Computed values

* chalcopyrite cadmium tin phosphide (I-42d, no. 122), conduction electrons: r2SCAN + SOC highest power factor over relaxation time (with a coefficient of at least 100 microvolt per K, 600 K) 2.9 ×10¹⁰ W/(m K² s)
* Zr4Ir4Si3Ge (Pm, no. 6): DFT (r2SCAN) volume 16.2 Å³ per atom